Calculated properties

Q: What does DFT (r2SCAN) give for CaPt2In7 (space group I4/mmm)?
A: The ρλ along the worst axis is 17.4 ×10⁻¹⁶ Ω m².

Q: What does DFT (r2SCAN) give for MgAgGa4 (space group P2/m)?
A: The ρλ along the worst axis is 10.0 ×10⁻¹⁶ Ω m².

Task: estimate the DFT (r2SCAN) result for URhIn5 (space group P4/mmm).
Answer: ρλ along the worst axis 29.3 ×10⁻¹⁶ Ω m²

Task: estimate the DFT (r2SCAN) result for CaAg3Al (space group P63/mmc).
Answer: ρλ along the worst axis 20.6 ×10⁻¹⁶ Ω m²

Task: estimate the DFT (r2SCAN) result for YRhGa4 (space group Pmma).
Answer: ρλ along the worst axis 35.0 ×10⁻¹⁶ Ω m²

Task: estimate the DFT (r2SCAN) result for ZnSc6S4 (space group Cmcm).
Answer: ρλ along the worst axis 30.0 ×10⁻¹⁶ Ω m²

Task: estimate the DFT (r2SCAN) result for Sc3Pd4Ge4 (space group Immm).
Answer: ρλ along the worst axis 31.4 ×10⁻¹⁶ Ω m²

Q: What does DFT (r2SCAN) give for TiNbMnCo (space group P4mm)?
A: The ρλ along the worst axis is 12.3 ×10⁻¹⁶ Ω m² and the current spin polarization is 19 %.